Calculated properties

Crystal  Symmetry  Method  Energy above hull [meV/atom]  Cohesive energy [eV/atom]  States at Fermi level [per eV per atom]  Unenhanced Sommerfeld coefficient [mJ/(mol K²)]  Density [g/cm³]  Formation energy with spin-orbit coupling [eV/atom]
Co5Pt6Cu  Cmmm  r²SCAN  14  5.27  0.67  19.0  15.74  -0.122